{"compound": "perovskite PrGaO3", "method": "DFT-r2SCAN", "total (electronic + ionic) dielectric constant": 21, "expt.": "static permittivity = 24 (orthorhombic, at 1 MHz)"}
{"compound": "AcScO3", "space_group": "R3m", "method": "r²SCAN+rVV10", "total (electronic + ionic) dielectric constant": 16}